When Al<sub>2</sub>Si<sub>5</sub>O<sub>13</sub> (space group C2) is calculated with r2SCAN+D4, the D<sub>calc</sub> is 2.56 g/cm3 and the energy above the convex hull of competing phases is 125 meV per atom. When TbRhBi (space group P-62m) is calculated with r²SCAN, the D<sub>calc</sub> is 11.71 g/cm3, the energy above the convex hull of competing phases is -17 meV per atom and the DOS at the Fermi level is 0.49 per eV per atom. When CrGe<sub>2</sub>O<sub>6</sub> (space group P4<sub>2</sub>/mnm) is calculated with GGA-PBE, the D<sub>calc</sub> is 5.56 g/cm3, the energy above the convex hull of competing phases is 39 meV per atom, the cohesive energy is 5.03 eV atom⁻¹ and the DOS at the Fermi level is 0.29 per eV per atom. We ran r²SCAN on Mn3SbN (space group P-4m2) and found that its D<sub>calc</sub> is 6.70 g/cm3, its cohesive energy is 3.76 eV atom⁻¹ and its DOS at the Fermi level is 0.15 per eV per atom.